| Crystal | Space group | Functional | Result |
|---|---|---|---|
| AgCuAl2 | Cm | PET-OMAD-S (machine-learned potential) | cell volume V (8 atoms) 117.6 Å³ |
| W4S3Se5 | #156 | rev-vdW-DF2 | cell volume V 235.0 Å³; number of formula units Z 1 |
| Si6Sn5Ge | #8 | PET-OMat-S (machine-learned potential) | cell volume V (Z = 2) 642.1 Å³; volume per atom 26.75 Å³ |
| SrNi2P2 | #139 | rMS-RPBEl | cell volume V 170.6 Å³; number of atoms in the cell 10 |
| W17O47 | #10 | DFT (r2SCAN) | cell volume V 860.2 Å³; number of atoms in the cell 64 |
| Cd6MgSeTe6 | #8 | PET-OMAD-S (machine-learned potential) | cell volume V 929.0 Å³; number of atoms in the cell 28 |
| NaTl-type LiZn | Fd-3m | DFT (r2SCAN) | cell volume V 225.4 Å³; number of atoms in the cell 16 |
| ReCoP | #62 | DFT-PBE | cell volume V (12 atoms) 143.2 Å³ |